First-principles data

We ran r²SCAN+rVV10 on Pt3Ba5Sb [P3m1] and found that its total spin moment is 0.00 μB per formula unit.
When CrNbN2 [P-6m2] is calculated with GGA-PBEsol, the magnetic moment is 0.39 μB per formula unit.
We ran r²SCAN on Co3ErB2 [P6/mmm] (remark: 4f moments left out) and found that its total magnetic moment is 0.27 μB/formula unit.
When AlMgSc3 [Cmcm] is calculated with r²SCAN, the magnetic moment is 0.97 μB/formula unit.
We ran r²SCAN on La12Co6Al [Im-3] (remark: the magnetic order is undecided) and found that its net moment is 0.71 μB/formula unit.
We ran r²SCAN on Fe2MoGa [Fm-3m] and found that its magnetic moment is 0.00 μB/formula unit.
When Zr9Si7O32 [I-42m] is calculated with r²SCAN, the magnetic moment is 0.00 μB/formula unit.
When CaB2MnO6 [R-3] is calculated with r²SCAN (remark: other calculations of this phase find no net moment), the total spin moment is 3.0 μB/formula unit.